Q: What does r2SCAN+rVV10 give for C12H14CuN4O5 (C2)?
A: The elastic modulus c46 is -0.7 GPa.

Task: estimate the r2SCAN+U result for CoPt2O6 (P-31m).
Answer: elastic modulus c11 323 GPa, elastic modulus c12 143 GPa, elastic modulus c13 117 GPa, elastic modulus c33 164 GPa, elastic modulus c44 74.5 GPa and elastic modulus c15 -26.8 GPa

Q: What does r2SCAN+rVV10 give for ScPS4 (P-1)?
A: The elastic modulus c45 is 1.5 GPa, the elastic modulus c46 is -1.9 GPa and the elastic modulus c56 is 1.6 GPa.

Q: What does DFT (r2SCAN) give for Er2Al3Si2 (C2/m)?
A: The elastic modulus c11 is 202 GPa, the elastic modulus c12 is 54.9 GPa, the elastic modulus c13 is 32.0 GPa, the elastic modulus c22 is 179 GPa, the elastic modulus c23 is 68.3 GPa and the elastic modulus c33 is 177 GPa.

Q: What does DFT (r2SCAN) give for ScZrSe2 (Imm2)?
A: The elastic modulus c44 is 62.5 GPa, the elastic modulus c55 is 64.9 GPa and the elastic modulus c66 is 93.7 GPa.

Q: What does DFT (r2SCAN) give for FeCo3 (P4/mmm)?
A: The elastic modulus c11 is 296 GPa, the elastic modulus c12 is 160 GPa, the elastic modulus c13 is 158 GPa, the elastic modulus c33 is 293 GPa, the elastic modulus c44 is 150 GPa and the elastic modulus c66 is 153 GPa.

Q: What does DFT (r2SCAN) give for Sr2Ca3P4 (P21/c)?
A: The elastic modulus c44 is 37.8 GPa, the elastic modulus c55 is 35.7 GPa, the elastic modulus c66 is 33.9 GPa, the elastic modulus c15 is 7.1 GPa, the elastic modulus c25 is 1.7 GPa and the elastic modulus c35 is 0.9 GPa.

Task: estimate the DFT (r2SCAN) result for Ca4EuO(BO3)3 (Cm).
Answer: elastic modulus c44 29.7 GPa, elastic modulus c55 43.5 GPa, elastic modulus c66 48.8 GPa, elastic modulus c15 -0.1 GPa, elastic modulus c25 -1.5 GPa and elastic modulus c35 3.2 GPa

Task: estimate the DFT (r2SCAN) result for AlAsO4 (I-4).
Answer: elastic modulus c16 -0.6 GPa

Task: estimate the DFT (r2SCAN) result for Gd2Co2Al (Immm).
Answer: elastic modulus c44 24.3 GPa, elastic modulus c55 35.0 GPa and elastic modulus c66 39.1 GPa

Task: estimate the DFT (r2SCAN) result for SrMg2Ni2 (I4/mmm).
Answer: elastic modulus c11 83.8 GPa, elastic modulus c12 36.3 GPa, elastic modulus c13 43.8 GPa, elastic modulus c33 93.2 GPa, elastic modulus c44 31.2 GPa and elastic modulus c66 31.6 GPa

Task: estimate the r2SCAN+rVV10 result for CrSnV3Te8 (R3m).
Answer: elastic modulus c11 75.0 GPa, elastic modulus c12 25.5 GPa, elastic modulus c13 27.2 GPa, elastic modulus c33 86.9 GPa, elastic modulus c44 19.3 GPa and elastic modulus c14 5.0 GPa

Task: estimate the r2SCAN+U result for CuTi3Sn2(PO4)6 (P1).
Answer: elastic modulus c24 -2.0 GPa, elastic modulus c25 3.5 GPa, elastic modulus c26 2.7 GPa, elastic modulus c34 -3.1 GPa, elastic modulus c35 2.7 GPa and elastic modulus c36 -1.9 GPa

Task: estimate the r2SCAN+rVV10 result for Ag2RuO2F4 (C2/m).
Answer: elastic modulus c46 0.7 GPa

Q: What does r2SCAN+U give for LiV2O5 (Pnma)?
A: The elastic modulus c11 is 155 GPa, the elastic modulus c12 is 57.3 GPa, the elastic modulus c13 is 46.9 GPa, the elastic modulus c22 is 179 GPa, the elastic modulus c23 is 48.2 GPa and the elastic modulus c33 is 79.0 GPa.

Q: What does DFT (r2SCAN) give for TbNiGa (Pnma)?
A: The elastic modulus c11 is 137 GPa, the elastic modulus c12 is 48.0 GPa, the elastic modulus c13 is 77.9 GPa, the elastic modulus c22 is 166 GPa, the elastic modulus c23 is 102 GPa and the elastic modulus c33 is 134 GPa.